Simulation summary

| crystal | symmetry | functional | refractive index at long wavelengths | electronic permittivity | refractive index at 589 nm | Abbe number | onset of direct absorption at 1 per μm [eV] | computed onset above band gap [eV] |
|---|---|---|---|---|---|---|---|---|
| cubic RaSrCaSeO$_{6}$ | F-43m | r2SCAN shifted to the HSE06 gap | 1.90 | 3.61 | 1.93 | 48 | 4.86 | 0.62 |
| Y(BH4)3 | Fm-3c | r2SCAN shifted to the HSE06 gap | 1.62 | 2.64 | 1.65 | 34 | 5.89 | 0.00 |